First-principles data

Au$_2$Ca$_2$O$_3$ (space group C2/m) by r²SCAN → net moment 0.00 μB/formula unit
CrHfN (space group P4/nmm) by r²SCAN → total magnetic moment 0.00 μB per formula unit
CuMnSeTe (space group R3m) by GGA-PBEsol (remark: not the ground state) → total spin moment 4.03 μB per formula unit
Ti2SnO6 (space group P42/mnm) by r²SCAN+rVV10 → magnetic moment 0.00 μB per formula unit
Ge$_2$Na$_2$Se$_5$ (space group Cmcm) by r²SCAN+rVV10 → total spin moment 0.00 μB/formula unit
Bi$_3$Fe$_2$ (space group R-3c) by r²SCAN → net moment per formula unit 0.00 μB
Co$_5$Fe$_3$ (space group Pmm2) by TPSS (remark: another spin order may be lower) → magnetic moment 16.03 μB per formula unit
CdHgTe$_2$ (space group I-42d) by r²SCAN+rVV10 → total magnetic moment 0.00 μB/formula unit